DFT results

Calculations on eulytite-type Bi4Ge3O12 with r²SCAN yield a static dielectric constant κ of 15.5. In the lab, it shows a static permittivity of 16 (cubic, single crystal, clamped).

Calculations on BaP (P-62m) with r2SCAN and r2SCAN+rVV10 yield a static dielectric constant κ of 13.8.

With r²SCAN, we obtain for Ba2Ti6O11N2 (Cm) a static dielectric constant κ of 42.1.

With r²SCAN, we obtain for PtScTaO6 (P42nm) a static dielectric constant κ of 18.7.

Calculations on CuBC4N4 (P-43m) (-1.6% (001) biaxial strain) with r²SCAN yield a static dielectric constant κ of 3.3.

With r²SCAN, we obtain for LuNbO4 (Cmc21) a static dielectric constant κ of 29.9. When LuNbO4 (C2/c) is measured, the static permittivity is 17.4 (ceramic, microwave frequency (GHz)).

With r²SCAN, we obtain for pyrochlore Lu2Ti2O7 (at p = 3 GPa) a static dielectric constant κ of 174.7.

With r2SCAN and r2SCAN+rVV10, we obtain for Sr3Al2As4 (C2/c) a static dielectric constant κ of 15.1.

Calculations on Ba3Co3(TeO6)(PO4)2 (P321) with r2SCAN+U and HSE06 yield a static dielectric constant κ of 11.0.

Calculations on Ba3TiZr2O9 (P-3m1) with GGA-PBEsol yield a static dielectric constant κ of 96.5.